Calculations on monoclinic Zn3Co3As4O16 (P21/c, No. 14) with r2SCAN+U yield a distance to the next valence band of its spin of 0.00 eV. Calculations on a face-centered cubic silver (111)/hexagonal sodium arsenide (0001) junction with r2SCAN+rVV10 (remark: this method failed a lab check: work of separation) yield a work of separation of 0.68 J/m². With r2SCAN with HSE06 band edges, we obtain for N on O's site in HfO2 (Pca21) (site 4a at 0.13 0.43 0.36) (remark: further charges may be stable) a zero phonon line (electron capture at charge 0) of 3.78 eV, a relaxation energy (electron capture at charge 0) of 1.27 eV, a mean phonon energy (electron capture at charge 0) of 50 meV, a lower bound on the Huang Rhys factor (electron capture at charge 0) of 25.1 and an emission peak if radiative (electron capture at charge 0) of 2.52 eV. Calculations on monoclinic SiO2 (silicon(IV) oxide) (P2/c, No. 13) with r2SCAN shifted to the HSE06 gap yield an onset of direct absorption at 1 per μm of 9.09 eV, a calculated onset above band gap of 1.59 eV, an onset of direct absorption at 10 per μm of 9.51 eV, a direct absorption at 589 nm of 0.00 per μm and an efficiency of an ideal solar cell 0.5 μm thick by direct absorption of 0.0 %. Calculations on AgZnCr4S8 (F-43m) with DFT (r2SCAN) yield a nearest neighbours (Zn–S) of 2.35 Å, a nearest neighbours (Cr–S) of 2.38 Å and a nearest neighbours (Ag–S) of 2.42 Å. Calculations on monoclinic TiZr2O6 (Pc, No. 7) with DFT (r2SCAN) yield a formation energy of -3.59 eV/atom. Calculations on orthorhombic CdSb (cadmium monoantimonide) (Pbca, No. 61) with hybrid DFT (HSE06) yield a calculated least direct gap of 0.79 eV. Calculations on tetragonal Ba3GeO5 (I4/mcm, No. 140) with r2SCAN shifted to the HSE06 gap yield an onset of direct absorption at 1 per μm of 5.26 eV, a calculated onset above band gap of 0.70 eV, an onset of direct absorption at 10 per μm of 6.27 eV, a direct absorption at 589 nm of 0.00 per μm and an efficiency of an ideal solar cell 0.5 μm thick by direct absorption of 0.0 %. With r2SCAN+rVV10, we obtain for monoclinic VCr2Te6 (C2/m, No. 12) a layer thickness between outermost nuclei of 3.42 Å, a layer spacing in the crystal of 6.26 Å and a shortest contact between layers of 3.74 Å. Calculations on tetragonal Al3Co4Ge (P4/mmm, No. 123) (at 10 GPa) with HSEsol yield a magnetic moment of 0.19 μB/atom. Calculations on the V_S defect in monoclinic CuLaTeS (P21/c, No. 14) with r2SCAN with HSE06 band edges (remark: further charges may be stable) yield a unpaired electrons (charge +2) of 0.00, a unpaired electrons (charge +1) of 1 and a unpaired electrons (charge 0) of 0.00. With DFT (r2SCAN), we obtain for HgCd3S4 (P-43m) (remark: signs depend on the cell's orientation) a second-harmonic coefficient (d14) of 27.7 pm/V. With hybrid DFT (HSE06), we obtain for monoclinic AgYS2 (C2/m, No. 12) a mean distance from S to its 5 nearest neighbours of 2.700 Å. With DFT (r2SCAN), we obtain for monoclinic BaAuSe2O6 (C2/c, No. 15) an elastic constant (C44) of 21.9 GPa, an elastic constant (C55) of 12.8 GPa, an elastic constant (C66) of 6.3 GPa, an elastic constant (C15) of -1.2 GPa, an elastic constant (C25) of -6.2 GPa and an elastic constant (C35) of -5.8 GPa. Calculations on a (110) film of RuPtNi2Al2 (about 8 Å thick) with optPBE-vdW yield a density of states within about 0.2 eV of the Fermi level of 0.756 states/eV per atom. Calculations on the (10-10) surface of hexagonal PdNiSi (P-62m, No. 189) (top layer Pd, then Si) with DFT (r2SCAN) yield a tensile surface stress averaged over directions of 0.9 N/m. Calculations on tetragonal Au2CaSr4O8 (I4/mmm, No. 139) with DFT (r2SCAN) yield a nearest neighbours (Au–O) of 2.03 Å, a nearest neighbours (Sr–O) of 2.53 Å and a nearest neighbours (Ca–O) of 2.58 Å. Calculations on the Cl_O defect (site 3 of 3) in monoclinic Ca6O5F (C2/m, No. 12) (1 in 15) with DFT (r2SCAN) yield a density of states within about 0.4 eV of the Fermi level of 0.225 states/eV per atom. With DFT (PBEsol), we obtain for Ba5AuZn4 (P4/mmm) an elastic constant C33 of 40.98 GPa, an elastic constant C44 of 18.80 GPa, a Poisson's ratio (Hill average) of 0.264, a longitudinal speed of sound in a polycrystal of 2.788 km/s, a transverse speed of sound in a polycrystal of 1.579 km/s and an elastic Debye temperature of 165.8 K. With r2SCAN+rVV10, we obtain for monoclinic Sr3AsP (P21/c, No. 14) (at 600 K) a median free path (heat carriers) of 12 nm, a median speed (heat carriers) of 2.0 km/s and a median lifetime (heat carriers) of 5.7 ps. Calculations on orthorhombic Cu2BaP4 (Fddd, No. 70) with DFT (r2SCAN) yield a plasma frequency of 1.46 eV, a rms Fermi velocity of 3.97 ×10⁵ m/s, a resistivity times mean free path of 97.1 ×10⁻¹⁶ Ω m², a lowest plasma frequency of 1.37 eV, a highest plasma frequency of 1.56 eV and a resistivity times mean free path along best axis of 91.7 ×10⁻¹⁶ Ω m². Calculations on a hexagonal PtSn (10-11)/PbFCl-type barium hydride chloride (101) junction with r2SCAN+rVV10 (remark: this method failed a lab check: work of separation) yield a work of separation of 0.91 J/m². With RPA@r2SCAN, we obtain for Ca3PN3 (P4/mmm) a formation energy of -0.69 eV/atom. Calculations on rhombohedral Cr2AlMnSe6 (R3, No. 146) (at 300 K) with DFT (r2SCAN) (remark: metallic, and in good metals electrons carry most of the heat; the lattice part leaves out scattering by electrons, so may be too high) yield a lattice thermal conductivity (a) of 4.1 W/(m K), a lattice thermal conductivity (b) of 4.1 W/(m K) and a lattice thermal conductivity (c) of 5.4 W/(m K).